| Formula | Space group | Functional | Result |
|---|---|---|---|
| FeLa2Mg4Rh | Amm2 | DFT (r2SCAN) | ρλ along the worst axis 78.3 ×10⁻¹⁶ Ω m² |
| CuLaRh4 | P-6m2 | DFT (r2SCAN) | ρλ along the worst axis 16.6 ×10⁻¹⁶ Ω m² |
| Al3MnPd4 | R-3m | DFT (r2SCAN) | ρλ along the worst axis 13.7 ×10⁻¹⁶ Ω m²; spin polarization P of the electric current 22 % |
| AlSnY | Cmcm | DFT (r2SCAN) | ρλ along the worst axis 29.5 ×10⁻¹⁶ Ω m² |
| CaLa3Rh2 | C2/m | DFT (r2SCAN) | ρλ along the worst axis 34.4 ×10⁻¹⁶ Ω m²; spin polarization P of the electric current 24 % |
| Ca5ScIn6 | Immm | DFT (r2SCAN) | ρλ along the worst axis 22.1 ×10⁻¹⁶ Ω m² |
| SbSc2 | I4/mmm | DFT (r2SCAN) | ρλ along the worst axis 26.7 ×10⁻¹⁶ Ω m²; spin polarization P of the electric current 16 % |
| BPt2Rh4Sn2 | I4/mmm | DFT (r2SCAN) | ρλ along the worst axis 22.6 ×10⁻¹⁶ Ω m² |